{"compound": "GaZn5", "space_group": "Cmmm", "method": "r²SCAN", "bare plasma frequency ω_pl [eV]": 11.17, "Fermi-surface rms average of v_F [×10⁵ m/s]": 16.0, "product of electrical resistivity ρ and carrier mean free path λ [×10⁻¹⁶ Ω m²]": 6.43, "minimum plasma frequency [eV]": 10.89, "largest intraband plasma frequency [eV]": 11.36, "product of resistivity and electron mean free path along the most favourable axis [×10⁻¹⁶ Ω m²]": 6.21}